tetradymite-type Sb₂Te₂Se (R3̄m, rhombohedral) by optB86b-vdW => cell volume V (hexagonal axes, 15 atoms) 461.7 Å³, volume per atom 30.78 Å³
monoclinic MnAlO₃(OH) (Pm, monoclinic) by DFT-r2SCAN => cell volume V (7 atoms) 55.86 Å³
orthorhombic InAg₂Sb (Pmm2, orthorhombic) by PET-OMAD-S (machine-learned potential) => cell volume V (Z = 1) 84.38 Å³, volume per atom 21.10 Å³
orthorhombic NaAuZn (Pnma, orthorhombic) by r2SCAN+rVV10 => cell volume V 234.7 Å³, number of formula units Z 4
cubic SiIn (F4̄3m, cubic) by PET-OMat-S (machine-learned potential) => cell volume V (Z = 4) 228.2 Å³
orthorhombic CTe₂ (Pnma, orthorhombic) by r2SCAN+D3(BJ) => cell volume V (12 atoms) 418.3 Å³
monoclinic Zn₂MnSnO₆ (C2, monoclinic) by r2SCAN+U+rVV10 => cell volume V (160 atoms) 1794 Å³
tetragonal InGaAl₂P₄ (I4̄, tetragonal) by GFN1-xTB (tight binding) => cell volume V 362.5 Å³, number of formula units Z 2
orthorhombic HfZrNb₂Si₈ (Imm2, orthorhombic) by DFT-PBEsol => cell volume V (24 atoms) 369.9 Å³
Ba4GaO (Cmcm) by DFT-r2SCAN => cell volume V 887.0 Å³, number of atoms in the cell 24, volume per atom 36.96 Å³
rhombohedral TlUF₆ (R3̄, rhombohedral) by PBEsol+U => cell volume V (hexagonal axes, 24 atoms) 417.9 Å³
TaAl3 (P4/mmm) by DFT (LDA) => cell volume V 63.75 Å³, number of atoms in the cell 4